{"formula": "V2Pt2S6TeSe", "sg": "Cm", "case": "on the lattice of Nb2Pt2S6TeSe", "xc": "PBEsol+DMFT", "Sommerfeld coefficient γ [mJ/(mol K²)]": 44.80}